Calculations on BaGa2O4 (space group P2_1) with HSE06 yield a unit cell volume (28 atoms) of 444.3 Å³.
Calculations on Mg4Zn3CdTe8 (space group C2) with PBEsol yield a cell volume (32 atoms) of 1004 Å³.